{"compound": "Cd6HgS5Se2", "space_group": "R3m", "method": "PBEsol", "calculated E_LUMO − E_HOMO [eV]": 0.071}
{"compound": "breyite (calcium metasilicate)", "system": "Cu-on-Ca substitution (site 3 of 3), sublattice concentration 1/6", "method": "DSH", "calculated E_LUMO − E_HOMO [eV]": 8.451, "total spin moment ms of the cell [Bohr magnetons]": 1, "largest local spin magnetic moment μ_spin [Bohr magnetons]": 0.890}
{"compound": "Cd2Hg3ZnSe6", "space_group": "P3m1", "system": "Br-on-Se substitution (next to 1 Cd and 3 Hg), sublattice concentration 1/24", "method": "optB86b-vdW", "calculated E_LUMO − E_HOMO [eV]": 0.000}
{"compound": "HfPtSi", "space_group": "Pnma", "method": "HSE06", "calculated E_LUMO − E_HOMO [eV]": 0.000}
{"compound": "Cu2HgSnS2Se2", "space_group": "C2", "system": "neutral Hg vacancy, 32-atom cell", "method": "LDA", "calculated E_LUMO − E_HOMO [eV]": 0.000}
{"compound": "SrMg2CrN4", "space_group": "Pmn21", "system": "O substituting for N (site 1 of 3), 1 in 16", "method": "r2SCAN+rVV10", "calculated E_LUMO − E_HOMO [eV]": 0.457}
{"compound": "Sb6Se2Te7", "space_group": "P1", "system": "Sn-on-Sb substitution (site 6 of 6), sublattice concentration 1/12", "method": "HSE06+D3(BJ)", "calculated E_LUMO − E_HOMO [eV]": 0.000}
{"compound": "ordered In0.875Ga0.125As0.625Sb0.375", "space_group": "Pm", "system": "neutral As antisite on the Sb site (site 2 of 3), supercell size: 32 atoms", "method": "B1WC", "calculated E_LUMO − E_HOMO [eV]": 0.000}